ZrNbRuC in P-6m2 by PBEsol (remark: without LO-TO splitting) -> highest-frequency Γ mode without LO–TO splitting 597 cm^-1
AmBrO in P4/nmm by rev-vdW-DF2 -> magnetic moment per atom 2.0 μ_B/atom
ZrTi2Co in Pnma by r2SCAN -> volume-specific absorption cross-section σ_abs/V of a small sphere in H₂O (400–700 nm) 11 μm²/μm³, volume-specific absorption cross-section σ_abs/V of a small sphere in H₂O (700–1350 nm) 4.1 μm²/μm³
Mg2Al2Se5 in P-3m1, interstitial Al, in the growth that favours it most by r²SCAN+rVV10 with HSE06 band edges (remark: further charges may be stable) -> E_f(q = +3, E_F = E_VBM) -2.04 eV, E_f(q = +2, E_F = E_VBM) -0.78 eV, E_f(q = +1, E_F = E_VBM) 0.02 eV
CrNbSi in P-62m by PBEsol+DMFT -> largest local d moment surviving at long times in the paramagnet 0.285 μ_B, largest instantaneous d-shell magnetic moment 1.964 μ_B, quasiparticle mass enhancement 1.294
CoPt5Rh2 in Fmmm by r2SCAN -> elastic stiffness C11 401 GPa, elastic stiffness C12 190 GPa, elastic stiffness C13 127 GPa, elastic stiffness C22 339 GPa, elastic stiffness C23 196 GPa, elastic stiffness C33 396 GPa
Ba6PtAu2 in P21/c by r2SCAN -> electronic density of states at the Fermi level N(E_F) 0.75 per eV per atom
La3AcO4Cl4 in Pmm2 by r2SCAN -> Ac 5f orbital occupancy per atom 0.4, band center ε_5f − E_VBM of occupied Ac states -1.29 eV, O 2p orbital occupancy per atom 4.7, band center ε_2p − E_VBM of occupied O states -0.99 eV, Cl 3p orbital occupancy per atom 5.4, band center ε_3p − E_VBM of occupied Cl states -1.86 eV
Bi2O4Pd in P4/ncc, T = 300 K by r2SCAN -> grain-interior phonon thermal conductivity parallel to a at 100 nm grain size 3.0 W/(m K), lattice thermal conductivity κ_L of an individual 100 nm crystallite along the b axis 3.0 W/(m K), lattice thermal conductivity κ_L of an individual 100 nm crystallite along the c axis 3.7 W/(m K)
film of cubic YN(100) on tetragonal AlGaAs2(001) [zincblende (100)] by r²SCAN+rVV10 -> ideal work of separation 1.20 J m-2, shortest film–substrate distance 1.94 Å, interfacial dipole -1.93 eV
kappa-Al2O3, cobalt substitutional on aluminum, at (0.18, 0.66, 0.01), Wyckoff 4a by HSE06 -> (+/0) charge transition level above the VBM 0.74 eV, (+/0) charge transition level below the CBM 6.25 eV, (0/-) charge transition level above the VBM 2.77 eV, (0/-) charge transition level below the CBM 4.22 eV, (-/2-) charge transition level above the VBM 6.21 eV, (-/2-) charge transition level below the CBM 0.79 eV
La6P2STe3(11-2) surface in C2/m, terminated by 3 La over P2Te3S by r²SCAN+rVV10 -> E_vac − E_F 2.7 eV
Mg2In2Se5 in P-3m1, Se on In's site, in the growth that favours it most by r²SCAN+rVV10 with HSE06 band edges -> defect formation enthalpy with the Fermi energy at midgap 1.47 eV
AgCl6Pb2 in P4_2/mnm by r²SCAN+rVV10 -> interband imaginary permittivity ε″ at 0.5 eV 7.4, interband imaginary permittivity ε″ at 0.75 eV 4.2, interband imaginary permittivity ε″ at 1 eV 2.1, interband imaginary permittivity ε″ at 1.25 eV 1.0, interband imaginary permittivity ε″ at 1.5 eV 1.0, interband imaginary permittivity ε″ at 2 eV 0.87
Y2ScRhAl3Ge2 in Amm2 by r2SCAN -> elastic stiffness C44 68.9 GPa, elastic stiffness C55 98.4 GPa, elastic stiffness C66 99.9 GPa
La2CrPd3As4 in P-4m2 by r2SCAN -> 5d-projected local density of states at the Fermi level per eV per lanthanum atom 0.29, 4f-projected local density of states at the Fermi level per eV per lanthanum atom 0.084, 3d-projected local density of states at the Fermi level per eV per chromium atom 0.51, 4d-projected local density of states at the Fermi level per eV per palladium atom 0.25, 4s-projected local density of states at the Fermi level per eV per arsenic atom 0.033, 4p-projected local density of states at the Fermi level per eV per arsenic atom 0.29